SrLa2As2 in P4/mbm; r2SCAN+rVV10; calculated density: 5.92 g cm⁻³
Ir2Au4Be2Al in I4/mmm; r2SCAN; calculated density: 15.97 g cm⁻³; signed distance to the hull of all other phases (positive above): 0 meV per atom; cohesive energy (E_coh): 4.79 eV per atom; total DOS at the Fermi energy: 0.19 per eV per atom
tetragonal TlInTe2 in I4/mcm, tetragonal; r2SCAN+rVV10; calculated density: 7.27 g cm⁻³; signed distance to the hull of all other phases (positive above): -78 meV per atom; cohesive energy (E_coh): 2.98 eV per atom
amorphous Si0.4Al0.31Hf0.29OxNy (N/(N+O) = 0.5); r2SCAN+rVV10 (remark: a learned potential made the glass); mass density (ρ): 5.22 g cm⁻³